First-principles data

Q: What does r²SCAN give for Fe3Co2Pd (P4/mmm) (remark: another spin order may be lower)?
A: The total magnetic moment per formula unit is 13.10 μB.

Task: estimate the r²SCAN+rVV10 result for KAuS (I4/mmm).
Answer: magnetic moment 0.00 μB/formula unit

Q: What does r²SCAN+rVV10 give for AgMgF3 (R-3c)?
A: The magnetic moment per formula unit is 0.00 μB.

Q: What does PBEsol give for Fe4Co3Pt (Cmmm) (remark: another spin order may be lower)?
A: The total spin moment is 16.13 μB/formula unit.

Q: What does EV93 give for Hf2Cr2AlC3 (P6_3/mmc) (remark: another spin order may be lower)?
A: The magnetic moment is 3.57 μB/formula unit.

Q: What does r²SCAN give for CuGaF6 (R-3)?
A: The total magnetic moment per formula unit is 0.00 μB.

Task: estimate the HSE06 result for Tl2Zn3S4 (C222).
Answer: total magnetic moment per formula unit 0.00 μ_B

Task: estimate the r²SCAN result for GdPdHg (P-62m).
Answer: net moment per formula unit 7.47 μB

Task: estimate the r²SCAN result for WPt10Au4 (C2/m).
Answer: magnetic moment 0.00 μB/formula unit

Task: estimate the r²SCAN+rVV10 result for ZnMoO2F4 (Pmn21).
Answer: total magnetic moment 0.00 μB per formula unit

Q: What does PBE give for ZrBr (P3m1)?
A: The magnetic moment is 0.00 μB per formula unit.

Task: estimate the r²SCAN result for ScZrHg2B3 (P-3m1).
Answer: total spin moment per formula unit 0.00 μB